DFT results

Ti2CuGa3 (Cm)
functional: r2SCAN
optical reflectivity R at 450 nm: 44 %
optical reflectivity R at 550 nm: 43 %
optical reflectivity R at 633 nm: 46 %
optical reflectivity R at 650 nm: 47 %

LiOsF6 (R-3)
functional: r2SCAN
basal-plane hole effective mass: 11 m0
mh* along c: 7.4 m0